Calculated properties

Within HSE06 with spin-orbit coupling, kawazulite (Bi2SeTe2) is found to have a band gap by HSE06 with spin-orbit coupling of 0.31 eV and an inversion energy by HSE06 (negative if inverted) of -0.46 eV.